Crystal & Space group & Case & Method & Result \\
\hline
MnUO4 & Imma, orthorhombic & - & r2SCAN+U & total magnetic moment per atom 0.83 μ_B/atom \\
orthorhombic Cu2ZnGeS4 & - & substitutional Sb on the Ge site (SbGe) & r2SCAN with HSE06 band edges & emission FWHM at 300 K for electron capture in charge state +1 0.31 eV \\
Ba7Cu3H17 & P31c, trigonal & - & DFT (r2SCAN) & bulk modulus B 32 GPa \\
NaGaIn2I6 & R-3, rhombohedral & - & DFT (r2SCAN) & calculated minimum direct energy gap 1.034 eV \\